Ta$_{4}$InGeC$_{2}$ (space group P$\bar{6}$m2)
functional: r2SCAN meta-GGA
energy above the convex hull: 46 meV atom⁻¹
crystal binding energy relative to isolated atoms: 7.16 eV per atom
total DOS at the Fermi energy: 0.36 per eV per atom
unrenormalized Sommerfeld coefficient γ$_{0}$: 6.80 mJ/(mol K²)
volumetric mass density: 13.08 g/cm^3
formation energy E$_{f}$ calculated with spin–orbit coupling (SOC): -0.494 eV per atom